Calculated properties

* ordered GeSe0.5S0.5, two-dimensional (2D) nanosheet: PET-OMAD-S (machine-learned potential) enthalpy of mixing from the two-dimensional end members GeSe and GeS of the same structure type 4.247 meV/atom